* Cs2KWBrCl5 in I4mm: SevenNet-l3i5 (machine-learned potential) unit-cell volume (Z = 2) 681.1 Å³